Simulation summary

When Al4KNa3O16Si4 in P63, hexagonal is calculated with DFT-r2SCAN, the electron effective mass in the ab plane is 0.50 m₀ and the electron effective mass along c is 0.49 m₀.
When Co2LaPSi in I4mm, tetragonal is calculated with DFT-r2SCAN, the magnetic moment per atom is 0.31 μ_B/atom.
When Ga5AlP4As2 in P3m1 (+2% uniaxial strain along [11-20]) is calculated with GFN1-xTB (tight binding), the lowest optical phonon frequency at Γ (imaginary shown as negative) is 33.15 cm-1.
When Ba2ScPt4Sn3 in P-4m2 is calculated with DFT-r2SCAN, the R(450 nm) is 46 %, the R(550 nm) is 43 %, the R(633 nm) is 51 % and the R(650 nm) is 54 %.